Calculated properties

Within r²SCAN+rVV10, orthorhombic Sc2Te3(001) grown on hexagonal CuI(11-20) is found to have a work of separation of 0.32 J/m², a shortest distance across of 2.53 Å and an interface dipole of 0.30 eV. Within r²SCAN+rVV10, tetragonal ZrSiS(001) grown on tetragonal Ta2Ni(110) is found to have a work of separation of 2.88 J/m², a shortest distance across of 2.44 Å and a contact potential of 0.86 eV. Within r²SCAN+rVV10, P63/mmc Hf(10-10) on P213 RhSi(100) is found to have a work of separation of 3.90 J/m², a shortest distance across of 2.59 Å and a contact potential of -0.644 eV. tetragonal YB4(100) grown on orthorhombic HfGeTe4(010) was studied in r²SCAN+rVV10 (remark: this method failed a lab check: work of separation), where its work of separation equals 1.18 J/m². Within r²SCAN+rVV10, Pnma MgB4(001) on I4/mmm Bi2O2Se(112) is found to have a work of separation of 1.73 J/m² and a shortest distance across of 1.95 Å. Within r²SCAN+rVV10, tetragonal MoO2(100) grown on rhombohedral perovskite PrAlO3(10-14) (remark: this method failed a lab check: work of separation) is found to have a work of separation of 1.56 J/m². Within r²SCAN+rVV10, cubic YN(100) grown on cubic SrTiO3(100) is found to have a work of separation of 1.38 J/m², a shortest distance across of 2.01 Å and an interface dipole of -1.46 eV. rhombohedral KBrO3(11-20) grown on trigonal CaMg2As2(0001) was studied in r²SCAN+rVV10, where its work of separation equals 0.646 J/m², its shortest distance across equals 2.05 Å and its interface dipole equals -0.562 eV. Within r²SCAN+rVV10, monoclinic TaON(100) grown on polar orthorhombic ZrO2(100), fit 2 is found to have a work of separation of 2.98 J/m², a shortest distance across of 1.97 Å and an interface dipole of 0.305 eV. trigonal MgBr2(0001) grown on rhombohedral RbLuS2(0001) was studied in r²SCAN+rVV10, where its work of separation equals 0.150 J/m², its shortest distance across equals 3.70 Å and its interface dipole equals 0.790 eV. tetragonal BaSrTi2O6(100) [perovskite (110)] grown on orthorhombic Bi2SiO5(110) was studied in r²SCAN+rVV10, where its work of separation equals 1.15 J/m², its shortest distance across equals 2.10 Å and its interface dipole equals 0.454 eV. Within r²SCAN+rVV10, TiSi2(001) [Fddd] grown on trigonal SrMg2Bi2(0001) (remark: this method failed a lab check: work of separation) is found to have a work of separation of 1.39 J/m². Within r²SCAN+rVV10, CsCl-type ErMg(110) grown on cubic La2O3(110) (remark: this method failed a lab check: work of separation) is found to have a work of separation of 1.23 J/m². Within r²SCAN+rVV10, cubic KCl(100) grown on rhombohedral BaSiF6(10-10) is found to have a work of separation of 0.222 J/m², a shortest distance across of 2.67 Å and an interface dipole of -0.289 eV. Within r²SCAN+rVV10, body-centered cubic Li(111) grown on hexagonal Zr(0001) is found to have a work of separation of 1.79 J/m², a shortest distance across of 2.98 Å and a contact potential of -1.47 eV. P63/mmc Pr(0001) on P63/mmc Ta2AlC(0001) was studied in r²SCAN+rVV10, where its work of separation equals 3.07 J/m², its shortest distance across equals 3.02 Å and its contact potential equals -1.78 eV.